Within r2SCAN+rVV10, C26H32Cl4N4O2Pt in P-1 is found to have an effective hole mass at 3 degrees from the direction perpendicular to the a–c plane of 8.1 mₑ, a hole mass 18° off [10−1] of 17 mₑ and a hole mass 14° off [101] of 33 mₑ. Within r2SCAN+rVV10, BrF3Hg2 in C2/m is found to have a hole mass 9° off [10−1] of 3.2 mₑ, an effective hole mass parallel to b of 4.2 mₑ and a hole mass 15° off [101] of 5.8 mₑ. CuO16W4Zn3 in P2 was studied in r²SCAN, where its hole eff. mass (17° from ab-plane normal) equals 3.6 mₑ, its effective hole mass parallel to b equals 5.8 mₑ and its hole band mass in a direction inclined at 17° to [100] equals 16 mₑ. Within r2SCAN+rVV10, C4H2Cl2N4O3 in P21/c is found to have a hole band mass in a direction inclined at 7° to [001] of 10 mₑ, an effective hole mass parallel to b of 13 mₑ and an effective hole mass along a direction tilted 7° from the normal to the b–c plane of 40 mₑ. Er3PaS8Tl3 in R-3m was studied in r2SCAN+rVV10, where its mh* along c equals 23 mₑ. CsIrO6Pa in Imma was studied in r²SCAN, where its m*h,a equals 1.4 mₑ, its effective hole mass parallel to b equals 2.5 mₑ and its mh* along c equals 3.0 mₑ. Br6ClRb in P1 was studied in r2SCAN+rVV10, where its hole mass 6° off [111] equals 2.3 mₑ, its hole mass 11° off [11−1] equals 5.4 mₑ and its hole mass 20° off [1−1−1] equals 13 mₑ. Ba2Sb2Zn in Ibam was studied in r2SCAN+rVV10, where its effective hole mass parallel to b equals 0.48 mₑ, its m*h,a equals 0.51 mₑ and its mh* along c equals 0.90 mₑ. Cl6CsNaOs in C2 was studied in r2SCAN+rVV10, where its m*h,a equals 3.1 mₑ. AlAsO4 in I-4 was studied in r²SCAN, where its hole eff. mass (ab plane) equals 14 mₑ and its mh* along c equals 20 mₑ. C2H3CuN4S in P21/c was studied in r2SCAN+rVV10, where its effective hole mass parallel to b equals 1.5 mₑ, its effective hole mass along a direction tilted 6° from the normal to the b–c plane equals 2.8 mₑ and its hole band mass in a direction inclined at 6° to [001] equals 4.1 mₑ. Within r2SCAN+rVV10, As3FSr5 in I4/mcm is found to have a hole eff. mass (ab plane) of 0.46 mₑ and a mh* along c of 2.5 mₑ. Within r²SCAN, Ag3WO3F3 in R3 is found to have a hole eff. mass (ab plane) of 2.4 mₑ. double perovskite NiO6Sr2Te in C2/m was studied in r2SCAN+U, where its effective hole mass along a direction tilted 2° from the normal to the b–c plane equals 1.3 mₑ, its effective hole mass parallel to b equals 2.2 mₑ and its hole band mass in a direction inclined at 2° to [001] equals 2.4 mₑ. Within r²SCAN, AgH6PtTl in P312 is found to have a hole eff. mass (ab plane) of 0.68 mₑ and a mh* along c of 0.61 mₑ. C9H14ClN3O3 in P21 was studied in r2SCAN+rVV10, where its hole band mass in a direction inclined at 12° to [001] equals 4.8 mₑ, its effective hole mass parallel to b equals 11 mₑ and its effective hole mass along a direction tilted 12° from the normal to the b–c plane equals 24 mₑ.